Q: What does r2SCAN meta-GGA give for As6 Ca3 Sc2 Zr1 in C2/m, No. 12?
A: The reflectivity (450 nm) is 26 %, the reflectivity (550 nm) is 38 %, the reflectivity (633 nm) is 38 % and the reflectivity (650 nm) is 38 %.

Q: What does r2SCAN meta-GGA give for Ga3 Y1 Zn4 in P4/mmm, No. 123?
A: The reflectivity (450 nm) is 58 %, the reflectivity (550 nm) is 56 %, the reflectivity (633 nm) is 50 % and the reflectivity (650 nm) is 48 %.

Task: estimate the r2SCAN meta-GGA result for Mg2 Yb1 in P63/mmc, No. 194.
Answer: reflectivity (450 nm) 65 %, reflectivity (550 nm) 72 %, reflectivity (633 nm) 84 % and reflectivity (650 nm) 85 %

Q: What does r2SCAN meta-GGA give for Cu1 In1 S1 Se1 in R3m, No. 160?
A: The reflectivity (450 nm) is 26 %, the reflectivity (550 nm) is 23 %, the reflectivity (633 nm) is 24 % and the reflectivity (650 nm) is 24 %.

Task: estimate the r2SCAN meta-GGA result for Y2PdIn8 in P4/mmm.
Answer: reflectivity (450 nm) 67 %, reflectivity (550 nm) 67 %, reflectivity (633 nm) 67 % and reflectivity (650 nm) 67 %

Q: What does r2SCAN meta-GGA give for Nb2 Te3 in P21/m, No. 11?
A: The reflectivity (450 nm) is 41 %, the reflectivity (550 nm) is 41 %, the reflectivity (633 nm) is 41 % and the reflectivity (650 nm) is 41 %.

Task: estimate the r2SCAN meta-GGA result for Au2 In5 Sr1 in Immm, No. 71.
Answer: reflectivity (450 nm) 70 %, reflectivity (550 nm) 71 %, reflectivity (633 nm) 72 % and reflectivity (650 nm) 72 %

Q: What does r2SCAN meta-GGA give for In3 Rh4 Ta1 in P4/mmm, No. 123?
A: The reflectivity (450 nm) is 47 %, the reflectivity (550 nm) is 50 %, the reflectivity (633 nm) is 52 % and the reflectivity (650 nm) is 52 %.

Task: estimate the r2SCAN meta-GGA result for C2 Ga1 Hf4 Sb1 in P-6m2, No. 187.
Answer: reflectivity (450 nm) 46 %, reflectivity (550 nm) 53 %, reflectivity (633 nm) 56 % and reflectivity (650 nm) 57 %

Task: estimate the r2SCAN meta-GGA result for LaCu2SbAs in P4/nmm.
Answer: reflectivity (450 nm) 52 %, reflectivity (550 nm) 52 %, reflectivity (633 nm) 50 % and reflectivity (650 nm) 49 %

Q: What does r2SCAN meta-GGA give for NdZn in Pm-3m?
A: The reflectivity (450 nm) is 54 %, the reflectivity (550 nm) is 54 %, the reflectivity (633 nm) is 56 % and the reflectivity (650 nm) is 57 %.

Q: What does r2SCAN meta-GGA give for As3 In1 Rh4 Sr2 in P-4m2, No. 115?
A: The reflectivity (450 nm) is 45 %, the reflectivity (550 nm) is 52 %, the reflectivity (633 nm) is 57 % and the reflectivity (650 nm) is 57 %.

Q: What does r2SCAN meta-GGA give for Au2 Ga2 Gd1 Zr1 in P-6m2, No. 187?
A: The reflectivity (450 nm) is 49 %, the reflectivity (550 nm) is 50 %, the reflectivity (633 nm) is 52 % and the reflectivity (650 nm) is 52 %.

Q: What does r2SCAN meta-GGA give for TaNbGaC in P-6m2?
A: The reflectivity (450 nm) is 48 %, the reflectivity (550 nm) is 46 %, the reflectivity (633 nm) is 47 % and the reflectivity (650 nm) is 47 %.

Task: estimate the r2SCAN meta-GGA result for C2 Ge1 Zr3 in P63/mmc, No. 194.
Answer: reflectivity (450 nm) 44 %, reflectivity (550 nm) 53 %, reflectivity (633 nm) 55 % and reflectivity (650 nm) 55 %

Q: What does r2SCAN meta-GGA give for Cu5Au4Zn2 in P2/m?
A: The reflectivity (450 nm) is 54 %, the reflectivity (550 nm) is 61 %, the reflectivity (633 nm) is 75 % and the reflectivity (650 nm) is 77 %.